First-principles data

crystal & space group & system & method & remark & result \\
\hline
LaMg2ZnP3 & P63/mmc & - & r2SCAN & - & electronic permittivity 8.95; ionic permittivity 9.16; refractive index 2.99; birefringence 0.283; reflectance below the gap 0.249; electronic polarisability 27.6 Å³ per formula unit \\
orthorhombic V2Al & #63 & - & HSE06 & - & density of states within about 0.2 eV of the Fermi level 0.550 states/eV per atom \\
trigonal Sc2S3 (scandium(III) sulfide) & #164 & at 600 K & r²SCAN+rVV10 & - & lattice thermal conductivity within one 100 nm grain (a) 3.6 W/(m K); lattice thermal conductivity within one 100 nm grain (b) 3.6 W/(m K); lattice thermal conductivity within one 100 nm grain (c) 0.57 W/(m K) \\
rhombohedral C2Si3 & #160 & - & SOGGA11 & - & density of states within about 0.2 eV of the Fermi level 0.145 states/eV per atom \\
GeSbSe & Pnna & - & r²SCAN+rVV10 & - & electron mass (along b) 0.30 m_e; electron mass (along c) 0.31 m_e; electron mass (along a) 0.39 m_e \\
Mn3Fe4V6O24 & P-1 & - & r²SCAN+U & - & shear modulus 44 GPa; Young's modulus 114 GPa \\
Rb2NaGdH6 & Fm-3m & - & r²SCAN+U, at the ground state's structure & - & estimated depth of Ce³⁺'s 5d level below the conduction band 0.48 eV \\
ScAu4Zn6 & P-6m2 & - & r2SCAN & - & states at the Fermi level 0.38 per eV per atom \\
melt-quenched amorphous Hf-La-Al-O (cation ratio Hf:La:Al = 48:29:23) & - & - & r²SCAN+rVV10 & a learned potential made the glass & electronic dielectric constant 3.97; static dielectric constant 19.2 \\
K2CrO4 & Pnma & - & B3LYP & the highest polar mode's & TO phonon at Γ 963 cm⁻¹ \\
monoclinic Co3Ir2Pt2 & #12 & - & r2SCAN & - & nearest neighbours (Co–Co) 2.55 Å; nearest neighbours (Ir–Ir) 2.58 Å; nearest neighbours (Co–Ir) 2.63 Å; nearest neighbours (Co–Pt) 2.64 Å \\
orthorhombic Li4Br3Cl & #31 & - & r2SCAN & - & mean electron effective mass 0.45 m_e \\
monoclinic YP5 (yttrium pentaphosphide) & #11 & at 600 K & r2SCAN & - & median free path (heat carriers) 26 nm; median speed (heat carriers) 3.2 km/s; median lifetime (heat carriers) 7.6 ps \\
ZrTiO4 & Cmcm & - & r2SCAN & - & net magnetic moment 0.00 μB/atom \\
HfTa2N & P4/nmm & at 6 GPa & PET-OMat-S (machine-learned potential) & - & lowest optical phonon at the zone centre (negative if imaginary) 75.21 cm⁻¹ \\
orthorhombic PuCoC2 & #38 & +2.25% biaxial strain in the (001) plane & CHGNet 0.3.0 (machine-learned potential) & without LO-TO splitting & highest zone-center phonon frequency 1158 cm-1 \\